YCrF5 [P21/c] / r2SCAN+U / modulus of rigidity: 15.7 GPa / elastic modulus: 39.0 GPa / Poisson's ratio ν: 0.24 / mass per unit volume: 3.27 g/cm3 / bulk modulus −V(∂P/∂V): 22.7 GPa / universal anisotropy: 5.1
Pt2Bi3Te [P-3], Pb substituting for Pt (next to 6 Bi), 1 in 12 / rev-vdW-DF2 / density of electronic states g(E) within roughly 0.4 eV on either side of the Fermi level: 0.462 states/eV per atom
Mg2MnAs2O8 [P-1] / PET-OMat-S (machine-learned potential) (remark: without LO-TO splitting) / highest phonon wavenumber at q = 0 (without LO–TO splitting): 826 cm-1
ordered In0.5Ga1.5O3 [P-1], free holes / r2SCAN + spin-orbit coupling (remark: The holes are so heavy that they may hop rather than move in bands, which the calculation assumes) / Seebeck coefficient S at T = 600 K and doping concentration 1e+18 cm⁻³: 836 μV/K / Seebeck coefficient S at T = 600 K and doping concentration 1e+19 cm⁻³: 638 μV/K / Seebeck coefficient S at T = 600 K and doping concentration 1e+20 cm⁻³: 439 μV/K / Seebeck coefficient S at T = 600 K and doping concentration 1e+21 cm⁻³: 239 μV/K
TlPbAsF6 [P3] / r2SCAN+rVV10 / E above hull: 40 meV atom⁻¹ / atomisation energy per atom: 3.82 eV per atom / mass per unit volume: 6.92 g/cm3 / spin-orbit-corrected formation energy per atom: -2.223 eV per atom
CuAgZn2 [P4/mmm], (100) surface, ending in half a plane of Zn over CuAg / DFT-r2SCAN / outward relaxation of surface Zn atoms relative to the slab center: -0.26 Å
Mg2ZnS2Se [I4mm] / DFT (LDA) / mh* (harmonic average over directions): 0.534 m₀
BaCaTiF7 [P21/c] / r2SCAN+U / average QTAIM charge of Ba: 1.76 e / average QTAIM charge of Ca: 1.69 e / average QTAIM charge of Ti: 2.19 e / average QTAIM charge of F: -0.81 e